Computed values

Within r2SCAN, the (110) surface of CoGe2 (I4/mcm) (slab: large) is found to have an adsorption energy of COOH calculated with the r²SCAN functional of -0.59 eV, an adsorption energy of HCOO calculated with the r²SCAN functional of -1.21 eV and an adsorption energy of COOH relative to that of HCOO at the r²SCAN level of 0.62 eV.